Q: What does r2SCAN give for Sr2ZnAsN (P21/m) (at 600 K)?
A: The median MFP of heat-carrying phonons is 12 nm, the median phonon group velocity (heat-carrying modes) is 2.3 km s⁻¹ and the thermal-conductivity-weighted median phonon lifetime is 4.9 ps.

Q: What does r2SCAN+rVV10 give for GeSiAsP (P3m1) (at 600 K)?
A: The median MFP of heat-carrying phonons is 87 nm, the median phonon group velocity (heat-carrying modes) is 2.9 km s⁻¹ and the thermal-conductivity-weighted median phonon lifetime is 30 ps.

Task: estimate the r2SCAN result for HfSi2O6 (C2/c) (at 600 K).
Answer: median MFP of heat-carrying phonons 17 nm, median phonon group velocity (heat-carrying modes) 3.0 km s⁻¹ and thermal-conductivity-weighted median phonon lifetime 5.9 ps

Q: What does r2SCAN give for GaSbO4 (I41md) (at 300 K)?
A: The median MFP of heat-carrying phonons is 67 nm, the median phonon group velocity (heat-carrying modes) is 3.9 km s⁻¹ and the thermal-conductivity-weighted median phonon lifetime is 16 ps.

Q: What does r2SCAN give for Li3CeBi2 (P-3m1) (at 300 K)?
A: The median MFP of heat-carrying phonons is 50 nm, the median phonon group velocity (heat-carrying modes) is 1.7 km s⁻¹ and the thermal-conductivity-weighted median phonon lifetime is 28 ps.

Q: What does r2SCAN+rVV10 give for ZnSnAs2 (P-4m2) (at 300 K)?
A: The median MFP of heat-carrying phonons is 230 nm, the median phonon group velocity (heat-carrying modes) is 2.4 km s⁻¹ and the thermal-conductivity-weighted median phonon lifetime is 93 ps.

Task: estimate the r2SCAN+rVV10 result for MoSeS (P-6m2) (at 300 K).
Answer: median MFP of heat-carrying phonons 150 nm, median phonon group velocity (heat-carrying modes) 3.3 km s⁻¹ and thermal-conductivity-weighted median phonon lifetime 32 ps

Q: What does r2SCAN give for sillimanite (Al2SiO5) (Pnma) (at 600 K)?
A: The median MFP of heat-carrying phonons is 20 nm, the median phonon group velocity (heat-carrying modes) is 4.5 km s⁻¹ and the thermal-conductivity-weighted median phonon lifetime is 4.0 ps.

Task: estimate the r2SCAN result for MgHfN2 (Pnma) (at 300 K).
Answer: median MFP of heat-carrying phonons 190 nm, median phonon group velocity (heat-carrying modes) 3.2 km s⁻¹ and thermal-conductivity-weighted median phonon lifetime 48 ps

Task: estimate the r2SCAN result for Ti3O (P312) (at 300 K).
Answer: median MFP of heat-carrying phonons 50 nm, median phonon group velocity (heat-carrying modes) 4.0 km s⁻¹ and thermal-conductivity-weighted median phonon lifetime 12 ps

Task: estimate the r2SCAN result for Gd6BiO12 (R-3) (at 300 K).
Answer: median MFP of heat-carrying phonons 45 nm, median phonon group velocity (heat-carrying modes) 2.7 km s⁻¹ and thermal-conductivity-weighted median phonon lifetime 15 ps

Task: estimate the r2SCAN+rVV10 result for IrBr3 (C2/m) (at 300 K).
Answer: median MFP of heat-carrying phonons 52 nm, median phonon group velocity (heat-carrying modes) 1.8 km s⁻¹ and thermal-conductivity-weighted median phonon lifetime 27 ps

Q: What does r2SCAN+U give for O3-NaFeO2 (at 600 K)?
A: The median MFP of heat-carrying phonons is 8.0 nm, the median phonon group velocity (heat-carrying modes) is 3.9 km s⁻¹ and the thermal-conductivity-weighted median phonon lifetime is 1.9 ps.

Q: What does r2SCAN+rVV10 give for AlGeTe3 (P-31m) (at 300 K)?
A: The median MFP of heat-carrying phonons is 44 nm, the median phonon group velocity (heat-carrying modes) is 2.0 km s⁻¹ and the thermal-conductivity-weighted median phonon lifetime is 20 ps.

Task: estimate the r2SCAN+rVV10 result for HgCdTe2 (Pnma) (at 300 K).
Answer: median MFP of heat-carrying phonons 5.7 nm, median phonon group velocity (heat-carrying modes) 0.95 km s⁻¹ and thermal-conductivity-weighted median phonon lifetime 5.7 ps

Q: What does r2SCAN+rVV10 give for grumiplucite (Bi2HgS4) (at 300 K)?
A: The median MFP of heat-carrying phonons is 25 nm, the median phonon group velocity (heat-carrying modes) is 1.4 km s⁻¹ and the thermal-conductivity-weighted median phonon lifetime is 18 ps.